Simulation summary

WC gives GeO2 in P63/mmc a volume of the unit cell (Z = 4) of 258.7 Å³ and a volume per atom of 21.56 Å³. r²SCAN+rVV10 predicts that tetragonal MgPNS2 in I-4, #82 has a unit cell volume of 769.2 Å³ and a number of formula units Z of 8. SevenNet-l3i5 (machine-learned potential) predicts that orthorhombic AgTi in Pmma, #51 has a unit cell volume of 68.44 Å³ and a number of atoms in the cell of 4. DFT-HSE06 predicts that monoclinic TlIF4 in C2/m, #12 has a unit cell volume of 279.5 Å³ and a number of atoms in the cell of 12. MACE-MPA-0 (machine-learned potential) predicts that cubic Sn3As2 in Pn-3m, #224 has a volume of the conventional unit cell of 308.3 Å³, a number of formula units Z of 2 and a volume per atom of 30.83 Å³. BLYP predicts that trigonal Zn2Mg2S3Se in P3m1, #156 has a volume of the unit cell of 187.3 Å³ and a number of formula units Z of 1. PET-OMat-S (machine-learned potential) predicts that tetragonal CoMoTiHf in P4mm, #99 has a unit cell volume (4 atoms) of 62.99 Å³. DFT-PBEsol gives RaAgSH in P4/nmm a volume of the unit cell (8 atoms) of 169.8 Å³. PW91 gives Ta2O5 in Cmmm a cell volume (Z = 2) of 196.6 Å³. DFT-r2SCAN predicts that monoclinic Eu2SiO4 in P21/c, #14 has a unit cell volume of 387.2 Å³ and a number of atoms in the cell of 28. DFT-r2SCAN predicts that monoclinic Tl3AgBa2 in Cm, #8 has a unit cell volume of 392.9 Å³, a number of formula units Z of 2 and a volume per atom of 32.74 Å³. r²SCANh gives monoclinic GaScLa2O6 in P21/c, #14 a unit cell volume of 249.6 Å³, a number of formula units Z of 2 and a volume per atom of 12.48 Å³. MS0 gives tetragonal Rb3FrTe2 in P-4m2, #115 a cell volume V (Z = 1) of 331.7 Å³. SevenNet-0 (machine-learned potential) gives orthorhombic Sc5SbAs4 in Immm, #71 a unit cell volume of 435.2 Å³ and a number of formula units Z of 2. DFT-r2SCAN gives tetragonal BeNiTa4 in I422, #97 a unit cell volume (Z = 2) of 180.7 Å³. HSE06+D3 gives monoclinic GeI4 in C2/c, #15 a unit cell volume (Z = 4) of 962.9 Å³ and a volume per atom of 48.14 Å³.